Simulation summary

Q: What does HSE06 give for YC6 (No. 166)?
A: The unit cell volume (hexagonal axes, 21 atoms) is 212.0 Å³.

Q: What does sX-LDA give for SrAl2C2 (P-3m1)?
A: The cell volume V (5 atoms) is 67.97 Å³ and the volume per atom is 13.59 Å³.

Q: What does PBEsol give for CrPt4Cu3 (I4/mmm)?
A: The conventional cell volume is 214.1 Å³ and the number of atoms in the cell is 16.

Task: estimate the PBEsol result for coloradoite (HgTe).
Answer: volume of the unit cell 275.9 Å³ and number of formula units Z 4

Q: What does PBEsol give for Ti2Ag3 (No. 139)?
A: The volume of the conventional unit cell (10 atoms) is 166.2 Å³.

Task: estimate the r2SCANh result for ZnGa14GeN16 (No. 115).
Answer: unit cell volume (32 atoms) 361.6 Å³

Q: What does PBEsol give for La2V2O7 (No. 227)?
A: The unit-cell volume (Z = 8) is 1082 Å³.

Q: What does PET-OMat-S (machine-learned potential) give for Be2Zn4Te2SSe3 (No. 8)?
A: The volume of the conventional unit cell is 547.4 Å³ and the number of formula units Z is 2.

Task: estimate the r2SCAN result for V5Cu (Cmmm).
Answer: unit cell volume (Z = 2) 156.0 Å³

Task: estimate the HSE06 result for SrCuSb (No. 194).
Answer: cell volume V (Z = 2) 158.1 Å³

Q: What does revPBE give for defect chalcopyrite CdIn2Se4 (I-4)?
A: The cell volume V is 445.3 Å³, the number of atoms in the cell is 14 and the volume per atom is 31.81 Å³.

Q: What does r2SCAN give for Ta2Nb2Mo3 (No. 166)?
A: The unit cell volume (hexagonal axes) is 353.4 Å³ and the number of atoms in the cell is 21.

Q: What does SevenNet-l3i5 (machine-learned potential) give for ScAlO3 (No. 161)?
A: The unit-cell volume (hexagonal axes, Z = 6) is 301.5 Å³.

Q: What does PET-OMat-S (machine-learned potential) give for Au4Ag (No. 139)?
A: The unit cell volume (Z = 2) is 178.9 Å³ and the volume per atom is 17.89 Å³.

Q: What does r2SCAN give for Pb5Si10C (No. 156)?
A: The cell volume is 393.0 Å³, the number of formula units Z is 1 and the volume per atom is 24.56 Å³.

Q: What does r2SCAN+D4 give for NbON (No. 129)?
A: The unit cell volume (6 atoms) is 70.92 Å³.